r2SCAN run on Ba2Mg6Sn3 (space group P-62m) finished: density ρ = 3.94 g/cm3, formation energy with respect to competing phases = 28 meV atom⁻¹, crystal binding energy relative to isolated atoms = 2.62 eV atom⁻¹, DOS(E_F) = 0.34 per eV per atom
r2SCAN run on Cu3Zn (space group Pmmn) finished: worst-axis resistivity scaling figure of merit ρ_0 × λ = 9.39 ×10⁻¹⁶ Ω m²
r2SCAN+U run on SrLaMnSbO6 (space group Pc) finished: maximum atomic magnetic moment μ_max = 4.21 μB, J_s = 0.00 T, energy advantage of parallel spin alignment over the best alternative arrangement = -14 meV per magnetic atom
r2SCAN+rVV10 run on ScAl3 (111) with a V6Si5 (010) overlayer finished: W_sep = 2.87 J m-2, shortest nearest-neighbour distance across the interface = 2.48 Å, V_CPD = -0.0809 eV
rSCAN run on CaAg2In (space group Fm-3m), at 1.5 GPa finished: calculated band-gap energy = 0.0 eV
r2SCAN+rVV10 run on K2Ca3Co8Ge8 (space group I4/mmm) (remark: the magnetic order is undecided) finished: maximum atomic magnetic moment μ_max = 0.50 μB, J_s = 0.00 T, magnitude of the spin polarization at the Fermi level = 0.00 %, energy advantage of parallel spin alignment over the best alternative arrangement = -1 meV per magnetic atom
r2SCAN+rVV10 run on amorphous Si23Ge11Te66 (remark: a learned potential made the glass; its conductivities tend to be high) finished: glass-limit thermal conductivity at 300 K from Cahill's formula = 0.24 W m⁻¹ K⁻¹, glass-limit thermal conductivity from Cahill's formula for T ≫ Θ_D = 0.24 W m⁻¹ K⁻¹, longitudinal wave velocity = 2.22 km/s, shear wave velocity = 1.22 km/s
r2SCAN run on Sc4Ru2In5 (space group P2/m) finished: 3d-projected electron count per Sc site in the occupied bands = 1.8, normalized first moment of the occupied Sc 3d projected density of states about E_F = -1.87 eV, 4d-projected electron count per Ru site in the occupied bands = 7.5, normalized first moment of the occupied Ru 4d projected density of states about E_F = -2.11 eV, 5s-projected electron count per In site in the occupied bands = 1.2, normalized first moment of the occupied In 5s projected density of states about E_F = -5.62 eV